Computed values

Ni<sub>3</sub>Fe<sub>4</sub>(PO<sub>4</sub>)<sub>6</sub> (P-1, #2) | r²SCAN+U | E<sub>hull</sub>: 0.0 meV/atom | ρ: 3.98 g cm⁻³
Fm-3m K2SiF6(111) on P63/mmc MoS2(0001) | r²SCAN+rVV10 with HSE06 band edges | band offset VBM(K<sub>2</sub>SiF<sub>6</sub>) − VBM(MoS<sub>2</sub>): -3.97 eV | band offset CBM(K<sub>2</sub>SiF<sub>6</sub>) − CBM(MoS<sub>2</sub>): 4.78 eV
In2Ga2AsPSb2 (P2), 2 + 2 superlattice | r²SCAN | ρ: 5.342 g cm⁻³ | ⟨d<sub>NN</sub>⟩: 2.550 Å | a-axis lattice constant: 6.098 Å | lattice parameter b: 6.064 Å | cell length c: 12.08 Å | lattice angle β of the conventional cell: 90.00 degrees
Sr<sub>2</sub>BN<sub>2</sub>Cl (Pnma, #62), T = 600 K | r²SCAN | heat-carrier mean free path (median): 5.3 nm | median speed of heat-carrying phonons: 2.0 km s⁻¹ | thermal-conductivity-weighted median phonon lifetime: 3.0 ps
Ca<sub>6</sub>BiO<sub>8</sub> (Fm-3m, #225) | r²SCAN | absorption cross section per unit volume of a small sphere in water from 400 to 700 nm: 1.6 μm²/μm³ | absorption cross section per unit volume of a small sphere in water from 700 to 1350 nm: 0.36 μm²/μm³
LiGeVTe<sub>3</sub> (P2<sub>1</sub>/m, #11) | r²SCAN+rVV10 | unsigned quadrupole coupling constant (QCC) of Ge: 28.7 MHz | highest Ge NQR frequency: 4.75 MHz | EFG V<sub>zz</sub> (V): 2.50 ×10²¹ V/m² | η of the EFG at V: 0.55 | unsigned quadrupole coupling constant (QCC) of V: 3.14 MHz | highest V NQR frequency: 0.651 MHz
NbWFe<sub>4</sub> (P6<sub>3</sub>mc, #186), double counting: fixed, bands: r2scan, kelvin: 600 | r²SCAN+DMFT at 600 K with a fixed double counting, paramagnetic | PM-state E<sub>gap</sub> (DMFT): 0.0 eV | largest long-lived local moment along one axis in paramagnetic DMFT: 0.65 Bohr magnetons | largest equal-time local moment along one axis in DMFT: 1.94 Bohr magnetons
Ta3N3SeS2 (P-31m) | B3LYP | calculated bandgap: 1.7 eV
CaLaNS (R3m, #160), valence-band holes | HSE06+SOC | Seebeck coefficient at 600 K and a carrier concentration of 1e+18 cm⁻³: 827 μV/K | Seebeck coefficient at 600 K and a carrier concentration of 1e+19 cm⁻³: 628 μV/K | Seebeck coefficient at 600 K and a carrier concentration of 1e+20 cm⁻³: 430 μV/K | Seebeck coefficient at 600 K and a carrier concentration of 1e+21 cm⁻³: 237 μV/K
Cs2RhBr2F4 (I4/mmm) | r²SCAN+rVV10 | magnetization: 0.056 T
Mg<sub>2</sub>ZrPd (F-43m, #216) | r²SCAN | elastic modulus c<sub>11</sub>: 124 GPa | elastic modulus c<sub>12</sub>: 74.9 GPa | elastic modulus c<sub>44</sub>: 63.1 GPa
ZnAlAsS (R3m) | HSE | maximum directional lattice thermal conductivity κ<sub>lat</sub> at T = 300 K (BTE with HSE06 force constants): 17.93 W m-1 K-1